MgTlF3 fluoroperovskite | G0W0 with spin-orbit coupling | calculated band gap: 6.82 eV
monoclinic SiAs2 (Cm) | r²SCAN+rVV10 | calculated band gap: 0.00 eV
tetragonal magnesium mercury sulfide MgHgS2 (P-4m2) | PBE0 | calculated band gap: 2.85 eV
MgHg2TeO6 (R-3) | HSE06 hybrid DFT | calculated band gap: 2.07 eV
orthorhombic Li4GeO4 (Cmcm) | G0W0 with spin-orbit coupling | calculated band gap: 7.69 eV
CoRuSi4 (P4/mmm) | r2SCAN meta-GGA | calculated band gap: 0.00 eV
tetragonal B4CO4 (I-4) | HSE06 hybrid DFT | calculated band gap: 7.04 eV
triclinic SbAs3Se6 (P1) | r²SCAN+D4 | calculated band gap: 1.45 eV
tetragonal lithium tantalum nickel antimonide LiTaNi2Sb2 (I-42d) | HSE06 hybrid DFT | calculated band gap: 0.69 eV
LiAg(OH)2 (C2) | HSE06 hybrid DFT | calculated band gap: 3.11 eV
orthorhombic Ge2SiC (Pmm2), at 9 GPa | vdW-DF-cx | calculated band gap: 0.00 eV
cubic BaF2 (Fm-3m), uniaxial strain ∥ [110]: +1.5% | DFT (PBEsol) | calculated band gap: 6.71 eV [measured: unstrained BaF2 (Fm-3m): band gap = 10.59 eV]
zinc-blende GaAs (F-43m) | HSE06@PBE | calculated band gap: 1.11 eV [measured: band gap = 1.43 eV (zincblende)]
SnGeSi6 (P3m1) | HSE06 hybrid DFT | calculated band gap: 0.43 eV
cubic double perovskite WMgBa2O6 | HSE06 hybrid DFT | calculated band gap: 4.34 eV
Zr3PdPt2Sn3 (P3m1) | HSE06 hybrid DFT | calculated band gap: 1.09 eV
rhombohedral sodium lanthanum sulfide NaLaS2 (R-3m) | GW (G₀W₀@r²SCAN) | calculated band gap: 3.92 eV
rhombohedral strontium nitride Sr2N (R-3m), lattice fixed to that of Ca2N | WC | calculated band gap: 0.00 eV
trigonal MgSb2Te3I2 (P-3m1) | HSE06 hybrid DFT | calculated band gap: 1.06 eV
Al3SbAs2 (P3m1), +2.25% shear strain between [11-20] and [1-100] | GW (G₀W₀@LDA) | calculated band gap: 0.88 eV
tetragonal MnFe2Co intermetallic (P4/mmm) | r2SCAN meta-GGA | calculated band gap: 0.00 eV
monoclinic SiSn (C2/m) | DFT (PBEsol) | calculated band gap: 0.33 eV
B2 AgMg, at 15 GPa | PBE+D4 | calculated band gap: 0.00 eV [measured: AgMg (Pm-3m) at ambient pressure: band gap = 0 eV (metallic, no gap)]
hexagonal silver antimonide Ag3Sb (P-6m2), +2% (0001) biaxial strain | AM05 | calculated band gap: 0.00 eV [measured: unstrained Ag3Sb (phase not stated): band gap = 0 eV (metallic, no gap)]